| formula | symmetry | system | functional | result |
|---|---|---|---|---|
| RbRuS2 | C2/c | at 6 GPa | r2SCAN | lattice constant a 6.707 Å; b lattice parameter 10.69 Å; cell parameter along the c axis 5.410 Å; volumetric mass density 4.703 g cm⁻³; average nearest-neighbor distance 2.467 Å; shortest Rb–X distance (X in the first shell) 3.181 Å |
| trigonal Mg2Hg4SSe5 | P3m1 | (0001) in-plane biaxial strain of -2% | r2SCAN | lattice constant a 4.210 Å; cell parameter along the c axis 21.35 Å; volumetric mass density 6.475 g cm⁻³; average nearest-neighbor distance 2.589 Å; shortest Se–X distance (X in the first shell) 2.566 Å; distance from selenium to the furthest atom in its first coordination sphere 2.669 Å |